Computed values

formula	symmetry	theory	result
orthorhombic Nb<sub>5</sub>Pt<sub>2</sub>Ta<sub>3</sub>	Amm2, #38	PET-MAD-S 1.6 (machine-learned potential)	cell volume 349.2 Å³; number of formula units Z 2
BaHgSn2	Cmcm	r2SCAN+rVV10	volume of the unit cell (16 atoms) 493.3 Å³
hexagonal Ba<sub>3</sub>H<sub>6</sub>N<sub>2</sub>Se<sub>12</sub>Sr	P-6, #174	PET-MAD-S 1.6+D3(BJ) (machine-learned potential)	unit-cell volume 555.6 Å³; number of formula units Z 1
Mo3S4Te2	P3m1	PET-OMat-S+D3(BJ) (machine-learned potential)	conventional cell volume (Z = 1) 179.6 Å³
Ga3PAsSb	P3m1	GGA-PBE	unit cell volume 149.9 Å³; number of atoms in the cell 6
NdNi₆Ge₄	P-6m2, #187	DFT-LDA	conventional cell volume (11 atoms) 144.7 Å³
tetragonal Gd<sub>2</sub>MoO<sub>5</sub>	P4/m, #83	r²SCAN	volume of the unit cell 873.6 Å³; number of formula units Z 8
orthorhombic MgMn<sub>2</sub>O<sub>4</sub>	Cmc2<sub>1</sub>, #36	GGA-PBE	volume of the conventional unit cell 274.0 Å³; number of formula units Z 4
tetragonal Ir<sub>2</sub>RhTi	P4/mmm, #123	r²SCAN	volume of the unit cell (4 atoms) 56.64 Å³; volume per atom 14.16 Å³
tetragonal ordered Sn<sub>1.5</sub>Ge<sub>0.5</sub>C	I-4m2, #119	GGA-PBE	unit cell volume (12 atoms) 244.0 Å³; volume per atom 20.33 Å³
monoclinic GeMg<sub>4</sub>O<sub>8</sub>Si	C2/m, #12	GGA-PBE	conventional cell volume 288.4 Å³; number of formula units Z 2
trigonal In<sub>2</sub>Ni<sub>2</sub>Pd	P3m1, #156	r2SCAN+rVV10	unit-cell volume (Z = 1) 80.77 Å³
rhombohedral GeSc<sub>2</sub>Te	R3m, #160	GGA-PBEsol	cell volume (hexagonal axes, Z = 3) 272.4 Å³
monoclinic ordered Hf<sub>0.25</sub>Zr<sub>0.75</sub>Si<sub>2</sub>	Pm, #6	r²SCAN	volume of the unit cell 199.3 Å³; number of atoms in the cell 12; volume per atom 16.61 Å³
CaSnCl4	C2/m	DFT-LDA	volume of the unit cell (12 atoms) 315.3 Å³
monoclinic GaO<sub>4</sub>Zr	C2/m, #12	r²SCAN	unit-cell volume (Z = 8) 596.6 Å³
trigonal Al<sub>2</sub>Ni<sub>3</sub>Ti	P-3m1, #164	EAM (force field)	unit cell volume 82.50 Å³; number of atoms in the cell 6
cubic CdFH	F-43m, #216	GGA-PBE	cell volume V (12 atoms) 155.2 Å³; volume per atom 12.94 Å³
rhombohedral MgPd<sub>3</sub>	R-3m, #166	r2SCAN+SOC	unit cell volume (hexagonal axes, Z = 3) 182.2 Å³
monoclinic As<sub>2</sub>CrO<sub>8</sub>Sr	C2/m, #12	r2SCAN+U	unit cell volume (24 atoms) 318.2 Å³; volume per atom 13.26 Å³
defect pyrochlore AgO<sub>3</sub>Sb	-	GGA-PBEsol	unit-cell volume (Z = 16) 1091 Å³; volume per atom 13.64 Å³
orthorhombic CoCrIrPdPtZn<sub>3</sub>	Pmma, #51	r²SCAN	cell volume 427.2 Å³; number of formula units Z 4
tetragonal Pb<sub>4</sub>S<sub>5</sub>Sn	I4/m, #87	r2SCAN+rVV10	unit cell volume (Z = 2) 516.4 Å³; volume per atom 25.82 Å³
hexagonal DyInIr	P-62m, #189	r²SCAN	volume of the unit cell 189.6 Å³; number of formula units Z 3; volume per atom 21.07 Å³